ZrTi3N4 (space group Pm-3m), dilute Al solute; r²SCAN (remark: it replaces Zr; with a chemical potential of -2.88 eV for the replaced atom); impurity solution energy relative to its pure element -1.83 eV
Ti4Ge3Si (space group P21/m), dilute Sb solute; r²SCAN (remark: it replaces Ge; with a chemical potential of 0.0 eV for the replaced atom); impurity solution energy relative to its pure element 1.21 eV
full-Heusler Co2MnSi, dilute Sr solute; r²SCAN (remark: it replaces Mn; with a chemical potential of -1.0 eV for the replaced atom); impurity solution energy relative to its pure element 4.59 eV
vasilite (Pd16S7), dilute Al solute; r²SCAN (remark: it replaces Pd; with a chemical potential of -0.08 eV for the replaced atom); impurity solution energy relative to its pure element -1.57 eV